Simulation summary

Formula  Symmetry  Case  Theory  Result  measured
zinc-blende GaN  F-43m  temperature: 300, grain: 2  Boltzmann equation in the hybrid HSE06  average κ_L at room temperature (HSE06, BTE) 226.42 W/m-K; HSE06-BTE phonon thermal conductivity at room temperature, minimised over all directions 226.42 W/m-K; ratio of κ_L along the most conductive direction to that along the least conductive at room temperature (Boltzmann transport, HSE06) 1.00; average fractional linewidth Γ/ω at room temperature from the HSE06 phonon BTE 0.16 %; fractional contribution of the wave-like channel to κ_ph at room temperature (BTE, HSE06 force constants) 0.59 %; orientationally averaged lattice thermal conductivity κ_lat with grain-boundary scattering (d = 2 nm, T = 300 K, HSE06-BTE) 3.34 W/m-K  GaN (wurtzite, P63mc): thermal conductivity 2.25 W/(cm K) (300 K)
TiFeCoAl  F-43m  temperature: 300  Boltzmann equation in the hybrid HSE06  average κ_L at room temperature (HSE06, BTE) 91.32 W/m-K; HSE06-BTE phonon thermal conductivity at room temperature, minimised over all directions 91.32 W/m-K; ratio of κ_L along the most conductive direction to that along the least conductive at room temperature (Boltzmann transport, HSE06) 1.00; average fractional linewidth Γ/ω at room temperature from the HSE06 phonon BTE 0.10 %; fractional contribution of the wave-like channel to κ_ph at room temperature (BTE, HSE06 force constants) 0.00 %  -
bismuth disulfide (BiS2)  C2/m  temperature: 300  Boltzmann equation in the hybrid HSE06+D3  average κ_L at room temperature (HSE06, BTE) 1.65 W/m-K; HSE06-BTE phonon thermal conductivity at room temperature, minimised over all directions 0.97 W/m-K; ratio of κ_L along the most conductive direction to that along the least conductive at room temperature (Boltzmann transport, HSE06) 2.33; average fractional linewidth Γ/ω at room temperature from the HSE06 phonon BTE 3.81 %; fractional contribution of the wave-like channel to κ_ph at room temperature (BTE, HSE06 force constants) 12.37 %  -
MgZnO2  Pna21  temperature: 300  Boltzmann equation in the hybrid HSE06  average κ_L at room temperature (HSE06, BTE) 27.53 W/m-K; HSE06-BTE phonon thermal conductivity at room temperature, minimised over all directions 26.25 W/m-K; ratio of κ_L along the most conductive direction to that along the least conductive at room temperature (Boltzmann transport, HSE06) 1.13; average fractional linewidth Γ/ω at room temperature from the HSE06 phonon BTE 0.82 %; fractional contribution of the wave-like channel to κ_ph at room temperature (BTE, HSE06 force constants) 0.92 %  -
scandium(III) sulfide (Sc2S3)  C2/m  temperature: 300  Boltzmann equation in the hybrid HSE06  average κ_L at room temperature (HSE06, BTE) 5.04 W/m-K; HSE06-BTE phonon thermal conductivity at room temperature, minimised over all directions 2.50 W/m-K; ratio of κ_L along the most conductive direction to that along the least conductive at room temperature (Boltzmann transport, HSE06) 3.15; average fractional linewidth Γ/ω at room temperature from the HSE06 phonon BTE 1.41 %; fractional contribution of the wave-like channel to κ_ph at room temperature (BTE, HSE06 force constants) 8.51 %  -
AlSiAs  R3m  temperature: 300  Boltzmann equation in the hybrid HSE06  average κ_L at room temperature (HSE06, BTE) 60.03 W/m-K; HSE06-BTE phonon thermal conductivity at room temperature, minimised over all directions 42.90 W/m-K; ratio of κ_L along the most conductive direction to that along the least conductive at room temperature (Boltzmann transport, HSE06) 1.60; average fractional linewidth Γ/ω at room temperature from the HSE06 phonon BTE 0.32 %; fractional contribution of the wave-like channel to κ_ph at room temperature (BTE, HSE06 force constants) 0.10 %  -